First-principles data

Formula, Space group, Case, Method, Remark, Result
tetragonal BaAgPS4, "I-4, #82", -, r²SCAN+rVV10, -, electron density-of-states effective mass 5.0 m_e; conduction-band effective DOS at room temperature 2.8e+20 per cm³; energy of the next conduction band above the lowest one 0.61 eV; hole mass 2.3 m_e; hole DOS mass m_dh 6.1 m_e; effective DOS N_v (T = 300 K) 3.8e+20 per cm³
tetragonal SrPd2Sn2, "I4/mmm, #139", -, r2SCAN meta-GGA, -, density ρ 7.471 g/cm³; mean NN distance 2.838 angstrom; a-axis length 4.702 angstrom; lattice parameter c 10.81 angstrom; mean distance d_avg of the 4 nearest atoms from the Pd site 2.652 angstrom
tetragonal Ba4BiAsO, "I4mm, #107", -, r²SCAN and r²SCAN+rVV10, signs depend on the cell's orientation, ionic contribution to the electro-optic coefficient r33 -2.39 pm/V; ionic contribution to the electro-optic coefficient r51 3.13 pm/V; ionic contribution to the electro-optic coefficient r13 2.36 pm/V
hexagonal ZrTiCS, "P6_3mc, #186", -, r2SCAN meta-GGA, -, average volume per atom 14 Å^3/atom
orthorhombic K2PdPo2, "Immm, #71", -, r²SCAN+rVV10, -, average volume per atom 34 Å^3/atom
wurtzite GaN, -, "hydrogen hopping between interstitial positions, charge state +1", r2SCAN meta-GGA, -, barrier to migration along the (0 0 1) plane 1.02 eV; activation barrier for 3D migration (upper bound) 1.15 eV
Mg2Al2O5, Ima2, -, r2SCAN meta-GGA, -, enthalpy of formation -3.1 eV per atom
tetragonal Bi3InTe4, "I4/mmm, #139", -, r²SCAN+rVV10, -, product of resistivity and electron mean free path along the least favourable axis 16.7 ×10⁻¹⁶ Ω m²
monoclinic NaSrBO3, "P2_1/c, #14", -, r2SCAN meta-GGA, -, frequency of the most intense IR-active phonon 1260 cm-1; I_IR of the strongest band 960 km/mol; summed IR intensity ΣI_IR 3074 km/mol; highest polar longitudinal optical phonon frequency 1365 cm-1
tetragonal HfCuIn2, "P4/mmm, #123", -, r2SCAN meta-GGA, -, unscreened plasma energy of the conduction electrons 4.90 eV; smallest eigenvalue of the unscreened plasma frequency tensor 4.81 eV; energy of the lowest plasmon mode 13.15 eV; percentage of solar radiation absorbed by an opaque slab 46 %; T_vis of a 10 nm film 19 %; spectral width of the hyperbolic regime 0.00 eV
"P-4m2 AlInAs2(001) [zincblende (100)] on I-42d CuAlTe2(001), fit 4", -, -, r²SCAN+rVV10, not checked against measurements, valence band offset (film relative to the substrate) -0.77 eV; conduction band offset (film relative to the substrate) -1.20 eV
Ac2MnScO6, P4/mmm, -, r²SCAN+U, -, Bader partial charge averaged over Mn sites 1.79 e; Bader partial charge averaged over Sc sites 2.05 e; Bader partial charge averaged over Ac sites 2.28 e; Bader partial charge averaged over O sites -1.40 e
film of Ni2Ge on InAs(110), -, -, r2SCAN meta-GGA, -, interface energy per unit area 0.985 J/m^2
orthorhombic Ba2Sr2BiSbTe, "P2_12_12_1, #19", -, r²SCAN+rVV10, -, average volume per atom 39 Å^3/atom
tetragonal ordered Sr0.8Ca0.2O, "I4/m, #87", -, r2SCAN meta-GGA, -, energy above hull (E_hull) 20 meV/atom; cohesive energy 5.35 eV per atom; density ρ 4.73 g/cm³
CaLaMg2Au4, R-3m, -, r2SCAN meta-GGA, -, average volume per atom 23 Å^3/atom
film of tetragonal NbAs(103) on hexagonal CdBr2(0001) [4H polytype], -, -, r²SCAN+rVV10, -, closest atomic contact across the interface 3.57 angstrom; interfacial dipole energy 0.26 eV
monoclinic Na2CoF2Cl2, "C2/m, #12", ↑↓↑↓ spin order, HSE06 hybrid DFT, -, magnetization M 0.0 μ_B/atom
trigonal Rb3Bi2Cl9, "P321, #150", -, r²SCAN+rVV10, -, calculated minimum vertical gap between the valence and conduction bands 3.48 eV; calculated band gap in the presence of spin-orbit coupling 2.36 eV
monoclinic BaBi2Mo4O16, "C2/c, #15", absolute temperature 300 K, r2SCAN meta-GGA, -, third- to second-order force ratio F_3/F_2 in percent at classical thermal displacements 14; Γ_4ph as a percentage of Γ_total for heat-carrying phonons 10; tunnelling contribution as a percentage of thermal conductivity 46
cubic LaScZn2, "Fm-3m, #225", -, DFT (PBEsol), -, average electron speed at the Fermi level 2.622 10⁵ m/s; Hill shear modulus 26.70 GPa; Young's modulus (Voigt–Reuss–Hill average) 70.28 GPa; elastic tensor component C11 86.85 GPa; elastic tensor component C12 52.20 GPa; elastic tensor component C44 35.67 GPa
PbZr4(PO4)6, R-3, -, r2SCAN meta-GGA, -, Bader partial charge averaged over Pb sites 1.57 e; Bader partial charge averaged over Zr sites 2.82 e; Bader partial charge averaged over P sites 3.91 e; Bader partial charge averaged over O sites -1.51 e
orthorhombic La2YAu, "Imm2, #44", -, r2SCAN meta-GGA, -, unscreened plasma energy of the conduction electrons 2.93 eV; smallest eigenvalue of the unscreened plasma frequency tensor 2.63 eV; energy of the lowest plasmon mode 10.88 eV; −ε_1/ε_2 at 633 nm 0.29; percentage of solar radiation absorbed by an opaque slab 37 %; T_vis of a 10 nm film 25 %
monoclinic BaSr2Tl3S3Cl3, "Cm, #8", "ε_biax = +2% in the (001) plane, all other strains zero", M06-2X, -, "calculated direct gap E_g,dir 5.250 eV"